DFT results

Calculations on the MgY₂ (0 0 1) surface (Cmcm) (terminated by MgY2 over MgY2) with r2SCAN yield an outward displacement of the outermost Mg atoms relative to the slab centre of 0.04 angstrom.
Calculations on the ZnPdLa₂ (1 1 0) surface (P2₁/m) (10.6 Å thick film) with r2SCAN+SOC yield a work function Φ of 3.78 eV.
With r2SCAN, we obtain for Mo₄Nb₂TaTi (R-3m) a phonon contribution to the basal-plane electrical resistivity at room temperature of 13.08 micro-ohm cm, a phonon-induced electrical resistivity in the c direction at room temperature of 13.53 micro-ohm cm, an e-ph coupling constant of 0.588 and an electron mean free path λ (300 K) of 6.006 nm.
With HSE06, we obtain for Na3LiCoTeO6 (C2) a largest sphere-integrated Co moment magnitude of 2.64 μB.
Calculations on TcTl₂ClF₅ (I4mm) with r2SCAN yield an energy above the hull (EAH) of 34 meV per atom, a cohesive energy (E_coh) of 3.90 eV atom⁻¹, a mass per unit volume of 6.05 g/cm^3 and an energy of formation including the spin-orbit interaction of -2.064 eV atom⁻¹.
Calculations on Cu₂Mg₄Ca (Cmmm) with r2SCAN yield an absorption cross section per unit volume of a small sphere in water from 400 to 700 nm of 20 μm²/μm³ and an absorption cross section per unit volume of a small sphere in water from 700 to 1350 nm of 1.7 μm²/μm³.
With r2SCAN, we obtain for LaPdAs (P63/mmc) an average on-site harmonic force constant for lanthanum of 85 N/m, an average on-site harmonic force constant for palladium of 84 N/m and an average on-site harmonic force constant for arsenic of 118 N/m.
With HSE06, we obtain for Cu2CdGeTeS3 (Cm) a theoretical bandgap of 1.21 eV.
Calculations on negative charge carriers (e⁻) in chalcopyrite InAgTe₂ with HSE06 + SOC yield a thermoelectric power at 600 K and a carrier density of 1e+18 cm⁻³ of -274 μV K⁻¹ and a thermoelectric power at 600 K and a carrier density of 1e+19 cm⁻³ of -114 μV K⁻¹.
Calculations on W₂SiGe (P2/m) (lattice parameters set to Ti₂SiGe values) with r2SCAN (remark: doubtful: a control may not isolate what it is meant to, or may not be quite as described) yield a DOS within ~0.2 eV of EF of 0.787 states/eV per atom, an average vF of 4.645 10⁵ m/s, a ħω_p (directional average) of 6.261 eV and a direction-averaged ρλ of 7.162 10⁻¹⁶ Ω m².
Experimentally, NbLi3S4 (rock salt) has a density of 2.92 g/cm³ (powder, mechanochemically prepared, may contain amorphous phase, gas pycnometry). Calculations on NbLi₃S₄ (P-43m) with r2SCAN yield a mass per unit volume of 1.801 g/cm^3, a mean nearest-neighbor separation of 2.369 angstrom, a lattice parameter along the a axis of 6.065 angstrom and a mean bond length between the Li site and its 4 nearest neighbours of 2.530 angstrom.
Calculations on I4/mcm Ta5Si3(101) on Pm-3m ScAl3(111) with r2SCAN+rVV10 yield a work of interfacial separation of 3.09 J m⁻², a minimum atom–atom distance between film and substrate of 2.62 angstrom and a contact potential difference of -0.124 eV.
Calculations on VTlBr₄ (C2/m) with r2SCAN+U+rVV10 yield a magnetic moment of 0.33 μ_B/atom.
With r2SCAN, we obtain for Na₂PdSe₂O₈ (P-1) a minimum selenium–oxygen bond distance d_min of 1.62 angstrom, a minimum palladium–oxygen bond distance d_min of 2.01 angstrom and a minimum sodium–oxygen bond distance d_min of 2.34 angstrom.
Calculations on Hg₂Mg₂Se₃Te (P3m1) ((0001) plane strained biaxially by -1%) with r2SCAN yield a lattice parameter along the a axis of 4.339 angstrom, a c of 14.36 angstrom, a mass per unit volume of 5.774 g/cm^3, a mean nearest-neighbor separation of 2.629 angstrom, a minimum first-shell distance around Se of 2.569 angstrom and a maximum first-shell bond length around selenium of 2.677 angstrom.
With r2SCAN+rVV10, we obtain for K2BeSnS4 (I-4) a zz component of the S electric-field-gradient tensor in its principal axis system of 13.6 ×10²¹ V/m², an EFG asymmetry (S) of 0.21, an unsigned quadrupole coupling constant (QCC) of S of 22.9 MHz and a highest nuclear quadrupole resonance frequency of sulfur of 11.5 MHz.